chromium titanium aluminium carbide (TiCr₂AlC₂) (P6₃/mmc) was studied in PBEsol+DMFT, where its Sommerfeld parameter γ equals 17.100 mJ/(mol K²).